{"compound": "tetragonal LaZnPO", "space_group": "P4/nmm", "method": "DFT-r2SCAN", "high-frequency dielectric constant": 8.19, "wavenumber of the lowest optical phonon at the Γ point [cm^-1]": 63, "maximum zone-center phonon frequency with LO-TO splitting [cm^-1]": 546, "average frequency of the IR-active modes [cm^-1]": 133}
{"compound": "orthorhombic TiPN3", "space_group": "Pmc2_1", "method": "DFT-r2SCAN", "high-frequency dielectric constant": 6.97, "wavenumber of the lowest optical phonon at the Γ point [cm^-1]": 115, "maximum zone-center phonon frequency with LO-TO splitting [cm^-1]": 1186}
{"compound": "orthorhombic titanium dichloride oxide (TiOCl2)", "space_group": "Imm2", "method": "DFT-r2SCAN", "high-frequency dielectric constant": 4.17}
{"compound": "monoclinic lithium magnesium germanate (Li2MgGeO4)", "space_group": "Pc", "method": "DFT-r2SCAN", "high-frequency dielectric constant": 2.79, "wavenumber of the lowest optical phonon at the Γ point [cm^-1]": 139, "maximum zone-center phonon frequency with LO-TO splitting [cm^-1]": 837}
{"compound": "KNa2PO4", "space_group": "Pmn21", "method": "DFT-r2SCAN", "high-frequency dielectric constant": 2.27}
{"compound": "orthorhombic magnesium diselenite (MgSe2O5)", "space_group": "Pbcn", "method": "DFT-HSE06", "high-frequency dielectric constant": 3.25, "wavenumber of the lowest optical phonon at the Γ point [cm^-1]": 58, "maximum zone-center phonon frequency with LO-TO splitting [cm^-1]": 939}
{"compound": "monoclinic NbOI2Cl", "space_group": "C2", "method": "DFT-r2SCAN", "high-frequency dielectric constant": 5.73}
{"compound": "tetragonal strontium zirconium trioxide (SrZrO3)", "space_group": "P4mm", "method": "DFT-r2SCAN", "high-frequency dielectric constant": 4.16, "wavenumber of the softest optical phonon [cm^-1]": 57, "maximum zone-center phonon frequency with LO-TO splitting [cm^-1]": 760, "maximum principal refractive index n_max": 2.04, "maximum principal value of the zirconium Born effective charge tensor [e]": 5.81}
{"compound": "BN", "space_group": "Immm", "method": "DFT-r2SCAN", "high-frequency dielectric constant": 4.34, "observed": "BN (phase not stated): electronic permittivity = 4.5"}
{"compound": "tetragonal potassium tetrabromoaluminate (KAlBr4)", "space_group": "I4_1/a", "method": "DFT-r2SCAN", "high-frequency dielectric constant": 2.79}
{"compound": "CuSCN", "space_group": "P63mc", "method": "DFT-r2SCAN", "high-frequency dielectric constant": 4.67}
{"compound": "monoclinic zirconium chloride (ZrCl4)", "space_group": "P2/c", "method": "DFT-r2SCAN", "high-frequency dielectric constant": 3.27}
{"compound": "monoclinic BaZnB2O5", "space_group": "C2", "method": "DFT-r2SCAN", "high-frequency dielectric constant": 2.91}
{"compound": "NdTiTaO6", "space_group": "Pmc21", "method": "DFT-r2SCAN", "high-frequency dielectric constant": 5.19, "wavenumber of the lowest optical phonon at the Γ point [cm^-1]": -186, "maximum zone-center phonon frequency with LO-TO splitting [cm^-1]": 885}
{"compound": "trigonal NaBaLuF6", "space_group": "P312", "method": "DFT-r2SCAN", "high-frequency dielectric constant": 2.02, "wavenumber of the lowest optical phonon at the Γ point [cm^-1]": 54, "maximum zone-center phonon frequency with LO-TO splitting [cm^-1]": 483}
{"compound": "orthorhombic Na2CuAs", "space_group": "Cmcm", "method": "DFT-r2SCAN", "high-frequency dielectric constant": 9.44}
{"compound": "monoclinic Rb3LuF6", "space_group": "P2_1/c", "method": "DFT-r2SCAN", "high-frequency dielectric constant": 2.01, "wavenumber of the lowest optical phonon at the Γ point [cm^-1]": 32, "maximum zone-center phonon frequency with LO-TO splitting [cm^-1]": 476}
{"compound": "hexagonal bismuth orthophosphate", "space_group": "P3_121", "method": "DFT-r2SCAN", "high-frequency dielectric constant": 3.41, "wavenumber of the lowest optical phonon at the Γ point [cm^-1]": 68, "maximum zone-center phonon frequency with LO-TO splitting [cm^-1]": 1136}
{"compound": "cubic LiSbTe2", "space_group": "Fd-3m", "method": "DFT-r2SCAN", "high-frequency dielectric constant": 16.69, "wavenumber of the lowest optical phonon at the Γ point [cm^-1]": 26, "maximum zone-center phonon frequency with LO-TO splitting [cm^-1]": 231, "average frequency of the IR-active modes [cm^-1]": 27}
{"compound": "monoclinic NaSc(CN2)2", "space_group": "P2/m", "method": "DFT-r2SCAN", "high-frequency dielectric constant": 4.20}
{"compound": "orthorhombic Nd2UO6", "space_group": "Immm", "method": "DFT-r2SCAN", "high-frequency dielectric constant": 5.59, "wavenumber of the lowest optical phonon at the Γ point [cm^-1]": 95, "maximum zone-center phonon frequency with LO-TO splitting [cm^-1]": 641, "average frequency of the IR-active modes [cm^-1]": 200}
{"compound": "wolframite-type zinc tungsten oxide", "method": "DFT-r2SCAN", "high-frequency dielectric constant": 4.94}
{"compound": "AgScS2", "space_group": "R-3m", "method": "DFT-r2SCAN", "high-frequency dielectric constant": 7.93, "wavenumber of the softest optical phonon [cm^-1]": 41, "maximum zone-center phonon frequency with LO-TO splitting [cm^-1]": 360, "in-phase vibration frequency of Ag and its periodic replicas [cm^-1]": 52}
{"compound": "orthorhombic Zn2(TeO3)Cl2", "space_group": "Pccn", "method": "DFT-r2SCAN", "high-frequency dielectric constant": 3.35}
{"compound": "dolomite-type CaSn(BO3)2", "method": "DFT-r2SCAN", "high-frequency dielectric constant": 3.09, "wavenumber of the lowest optical phonon at the Γ point [cm^-1]": 170, "maximum zone-center phonon frequency with LO-TO splitting [cm^-1]": 1397}
{"compound": "monoclinic TlAgTiTe3", "space_group": "P2_1/m", "method": "DFT-r2SCAN", "high-frequency dielectric constant": 19.37, "wavenumber of the softest optical phonon [cm^-1]": 27, "maximum zone-center phonon frequency with LO-TO splitting [cm^-1]": 253, "mean Born dynamical charge on Tl [e]": 2.61, "maximum principal refractive index n_max": 5.23}
{"compound": "NiGeS", "space_group": "R3", "method": "DFT-r2SCAN", "high-frequency dielectric constant": 26.13, "wavenumber of the softest optical phonon [cm^-1]": 130, "maximum zone-center phonon frequency with LO-TO splitting [cm^-1]": 379, "mean Born dynamical charge on Ni [e]": -2.63, "maximum principal refractive index n_max": 5.21}
{"compound": "hexagonal LiY3SiS7", "space_group": "P6_3", "method": "DFT-r2SCAN", "high-frequency dielectric constant": 6.47}